Calculated properties

PET-OMat-S (machine-learned potential) gives arsenopyrite-type FeAsSe a cell volume V of 191.9 Å³ and a number of atoms in the cell of 12.

HSE06 hybrid DFT predicts that Ga5PAs3Sb (Cm) has a cell volume V of 469.8 Å³, a number of atoms in the cell of 20 and a volume per atom of 23.49 Å³.

optB86b-vdW predicts that TaNb3Co2Si4 (C2) has a cell volume V of 282.1 Å³, a number of formula units Z of 2 and a volume per atom of 14.10 Å³.

GGA-PBEsol gives Zn2YIn3Ge2N8 (C2) a cell volume V (Z = 2) of 435.1 Å³ and a volume per atom of 13.60 Å³.

r2SCANh predicts that chalcopyrite copper gallium diselenide has a cell volume V (16 atoms) of 348.2 Å³.

EAM (force field) gives Zr3Co2Cu (P4/mmm) a cell volume V of 96.74 Å³ and a number of formula units Z of 1.

MACE-MPA-0 (machine-learned potential) gives NaGaO2 (R-3m) a cell volume V (hexagonal axes, 12 atoms) of 152.7 Å³ and a volume per atom of 12.72 Å³.

r2SCAN meta-GGA predicts that monoclinic TlEu(CO3)2 (C2/c, no. 15) has a cell volume V of 562.0 Å³ and a number of atoms in the cell of 40.

Stillinger-Weber (force field) predicts that triclinic Cd3Hg2STe4 (P1, no. 1) has a cell volume V of 318.7 Å³, a number of formula units Z of 1 and a volume per atom of 31.87 Å³.

HISS gives orthorhombic intermetallic CrRu3 (Pmmn, no. 59) a cell volume V of 101.1 Å³ and a number of formula units Z of 2.

r2SCAN+rVV10 predicts that tetragonal intermetallic Co2PtGa3 (P4/mmm, no. 123) has a cell volume V of 74.91 Å³, a number of formula units Z of 1 and a volume per atom of 12.48 Å³.

GGA-PBEsol gives tetragonal LiCl (lithium chloride) (I4/mmm, no. 139) a cell volume V (Z = 2) of 66.10 Å³.

HSE06 hybrid DFT gives trigonal Zn6Se5Te (P31m, no. 157) a cell volume V of 288.7 Å³ and a number of formula units Z of 1.

GGA-PBEsol predicts that SrLa3Ni2N4 (Amm2) has a cell volume V of 333.4 Å³ and a number of formula units Z of 2.

r2SCAN+SOC predicts that orthorhombic Al2Ga2As3Sb (Amm2, no. 38) has a cell volume V of 389.7 Å³ and a number of formula units Z of 2.

HSE06 hybrid DFT gives orthorhombic GeO2 (germanium dioxide) (Fddd, no. 70) a cell volume V of 247.5 Å³ and a number of formula units Z of 8.